When HfMo3 (Immm) is calculated with r²SCAN, the ρλ figure of merit along the worst transport axis is 12.4 ×10⁻¹⁶ Ω m².
When Ni3InSn5 (C2/m, no. 12) is calculated with r²SCAN, the ρλ figure of merit along the worst transport axis is 24.4 ×10⁻¹⁶ Ω m².
We ran r²SCAN on Y3Pd2Cu (P2_1/m, no. 11) and found that its ρλ figure of merit along the worst transport axis is 27.0 ×10⁻¹⁶ Ω m².
When Mg2Ag3Ga8 (C2/m, no. 12) is calculated with r²SCAN, the ρλ figure of merit along the worst transport axis is 20.8 ×10⁻¹⁶ Ω m².
We ran r²SCAN on La4IrPt2 (C2/m, no. 12) and found that its ρλ figure of merit along the worst transport axis is 28.0 ×10⁻¹⁶ Ω m².
We ran r²SCAN on LaPd6Ge4 (P-6m2, no. 187) and found that its ρλ figure of merit along the worst transport axis is 22.6 ×10⁻¹⁶ Ω m².
We ran r2SCAN+U on FePdIrO6 (P-31c, no. 163) and found that its ρλ figure of merit along the worst transport axis is 57.8 ×10⁻¹⁶ Ω m² and its spin polarization of the current is 97 %.
When NbMnAl2 (P4/mmm, no. 123) is calculated with r²SCAN, the ρλ figure of merit along the worst transport axis is 16.9 ×10⁻¹⁶ Ω m² and the spin polarization of the current is 4 %.
We ran r²SCAN on ordered Ba0.75Sr0.25Zn (P4/mmm, no. 123) and found that its ρλ figure of merit along the worst transport axis is 20.5 ×10⁻¹⁶ Ω m².
We ran r²SCAN on Hf4NbN5 (I4/m, no. 87) and found that its ρλ figure of merit along the worst transport axis is 19.3 ×10⁻¹⁶ Ω m².
When InGe6Te8 (R-3, no. 148) is calculated with r2SCAN+rVV10, the ρλ figure of merit along the worst transport axis is 65.8 ×10⁻¹⁶ Ω m².
We ran r²SCAN on La3Ag9Al2 (Immm) and found that its ρλ figure of merit along the worst transport axis is 28.9 ×10⁻¹⁶ Ω m².
We ran r²SCAN on CaPd4P2 (Cmmm, no. 65) and found that its ρλ figure of merit along the worst transport axis is 23.6 ×10⁻¹⁶ Ω m².
When Mn2Cu4InSn (R-3m, no. 166) is calculated with r²SCAN, the ρλ figure of merit along the worst transport axis is 12.8 ×10⁻¹⁶ Ω m² and the spin polarization of the current is 55 %.
When NiRh4Ir (Cmc2_1, no. 36) is calculated with r²SCAN, the ρλ figure of merit along the worst transport axis is 10.5 ×10⁻¹⁶ Ω m² and the spin polarization of the current is -7 %.
When Sr2MgPd3Ge4 (P-4m2, no. 115) is calculated with r²SCAN, the ρλ figure of merit along the worst transport axis is 26.1 ×10⁻¹⁶ Ω m².